First-principles data

| Crystal | Space group | System | Method | Remark | Result |
|---|---|---|---|---|---|
| Hg6S2TeSe3 | P1 | - | CAM-B3LYP | doubtful: the cells may be in different spin or electronic states, so their differences needn't come from the stated change | calculated band gap 2.40 eV |
| CaPtF6 | R-3, #148 | n-type conduction | r2SCAN with spin–orbit coupling | The electrons are so heavy that they may hop rather than move in bands, which the calculation assumes | Seebeck coefficient at 600 K (doping 1e+18 per cm³) -864 μV/K; Seebeck coefficient at 600 K (doping 1e+19 per cm³) -665 μV/K; Seebeck coefficient at 600 K (doping 1e+20 per cm³) -467 μV/K; Seebeck coefficient at 600 K (doping 1e+21 per cm³) -268 μV/K |
| WReS4 | Pmmn | sheet, 2 layers | HSEsol | - | density of states within about 0.2 eV of the Fermi level 0.340 states/eV per atom |
| NdMoBO6 | P21/c, #14 | - | r2SCAN shifted to the HSE06 gap | - | refractive index at long wavelengths 2.01; electronic permittivity 4.03; refractive index at 589 nm 2.05; birefringence at long wavelengths 0.010; birefringence at 589 nm 0.011; Abbe number 32 |
| Hf2GaN | R3m | - | DFT-r2SCAN | - | volume 15.3 Å³/atom |
| BiScO4 | Cmmm | at 300 K | DFT-r2SCAN | - | frequency below which heat is carried in 100 nm grains (50%) 111 cm-1; frequency below which heat is carried in 100 nm grains (90%) 277 cm-1 |
| Y6Co2Cu | Immm, #71 | - | DFT-r2SCAN | - | electrons per atom (filled shells, Y 4d) 2.1; band centre from the Fermi level (filled shells, Y 4d) -1.40 eV; electrons per atom (filled shells, Co 3d) 7.9; band centre from the Fermi level (filled shells, Co 3d) -1.74 eV; electrons per atom (filled shells, Cu 3d) 9.7; band centre from the Fermi level (filled shells, Cu 3d) -2.90 eV |
| ordered K0.5Rb1.5Se0.5Te0.5 | R3m, #160 | - | DFT-HSE06 | doubtful: it includes the strain energy of another functional's geometry | energy of mixing from Rb4SeTe and K4SeTe in the R-3m structure 9.227 meV/atom |